Formula & Space group & System & Theory & Remark & Result \\
\hline
rhombohedral LiPb (101̄1) on top of tetragonal yttrium tetraboride (001) & - & - & r2SCAN+rVV10 & - & work of separation 2.77 J/m²; shortest distance across 2.34 Å; contact potential -1.89 eV \\
TiSn₃S₆Te₂ & P3m1, trigonal & - & HSE06+D3(BJ) & - & calculated band gap 0.00 eV \\
NaGa2VO6 & C2/c & - & r2SCAN meta-GGA & - & energy above hull 58 meV/atom; cohesive energy 5.08 eV/atom; density 3.89 g/cm³ \\
Zr₂NiP₂ & P6₃/mmc, hexagonal & (101̄0)-oriented surface, 9.7 Å slab & r2SCAN+SOC & doubtful: it includes the strain energy of another functional's geometry & surface energy 2.20 J/m² \\
V2Te & P4/nmm & - & r2SCAN+rVV10 & - & log moment slope with log volume 4.07; hydrostatic bulk modulus 54.6 GPa \\
Tl₃(HSeO₄)(SeO₄) & Cm, monoclinic & - & r2SCAN meta-GGA & - & hole mass (at 2° from the normal to the bc plane) 2.1 m_e; hole mass (along b) 3.0 m_e; hole mass (at 2° from c) 4.1 m_e \\
SnSSe & Pmc2₁, orthorhombic & - & rev-vdW-DF2 & - & onset of strong absorption (10 per μm) 1.652 eV; reflectance at 589 nm 37.38 %; refractive index at 589 nm 3.808; extinction coefficient at 589 nm 1.100; refractive index at 193 nm 1.443; extinction coefficient at 193 nm 2.474 \\
Cu2ZrGa & P63/mmc & - & r2SCAN meta-GGA & - & nearest neighbours (Cu–Ga) 2.52 Å; nearest neighbours (Cu–Zr) 2.73 Å \\
CsRbBi₂S₄ & C2, monoclinic & - & DFT (PBEsol) & - & volume 34.6 Å³ per atom \\
zircon LuVO₄ & - & silicon at the vanadium position (Si_V) & r2SCAN with HSE06 band edges & further charges may be stable & zero phonon line (electron capture at charge 0) 3.04 eV; relaxation energy (electron capture at charge 0) 0.98 eV; mean phonon energy (electron capture at charge 0) 63 meV; lower bound on the Huang Rhys factor (electron capture at charge 0) 15.4; classical barrier to nonradiative capture (electron capture at charge 0) 1.09 eV; emission peak if radiative (electron capture at charge 0) 2.07 eV \\
CuNbS₃ & Pnma, orthorhombic & copper on the niobium site (CuNb) & r2SCAN with HSE06 band edges & - & transition level above valence band (-2/-3) 0.98 eV; transition level below conduction band (-2/-3) 0.03 eV \\
C₆H₁₈Cl₄N₂Pt & P2₁/c, monoclinic & - & r2SCAN+rVV10 & - & energy above hull 79 meV/atom; cohesive energy 3.89 eV/atom; density 2.43 g/cm³; formation energy with spin-orbit coupling -0.370 eV/atom \\